Calculated properties

r²SCAN run on Al2Co4La3 (C2/m, no. 12) finished: nearest neighbours (Co–Al) = 2.44 Å, nearest neighbours (Co–Co) = 2.45 Å, nearest neighbours (La–Co) = 2.74 Å
r²SCAN run on InAuPd2 (P4/mmm, no. 123) finished: nearest neighbours (Pd–Au) = 2.84 Å, nearest neighbours (Pd–In) = 2.84 Å
r²SCAN run on Nd2Te4O11 (C2/c) finished: nearest neighbours (Te–O) = 1.84 Å, nearest neighbours (Nd–O) = 2.38 Å
r²SCAN run on Y2AsSe (R-3m, no. 166) finished: nearest neighbours (Y–As) = 2.85 Å, nearest neighbours (Y–Se) = 2.95 Å
r²SCAN run on CaZn2N2 (P-3m1) finished: nearest neighbours (Zn–N) = 2.08 Å, nearest neighbours (Ca–N) = 2.53 Å
r²SCAN run on Ti6GaC (R-3) finished: nearest neighbours (Ti–C) = 2.08 Å, nearest neighbours (Ti–Ga) = 2.85 Å
r²SCAN run on Ga3HfSc (Cmcm, no. 63) finished: nearest neighbours (Ga–Ga) = 2.43 Å, nearest neighbours (Hf–Ga) = 2.81 Å, nearest neighbours (Sc–Ga) = 2.93 Å
r2SCAN+U run on MnP2O7 (P63/m, no. 176) finished: nearest neighbours (P–O) = 1.52 Å, nearest neighbours (Mn–O) = 1.88 Å